Calculated properties

1. CuMnPtO6 (P-31c): r²SCAN magnetic moment 3.00 μB/formula unit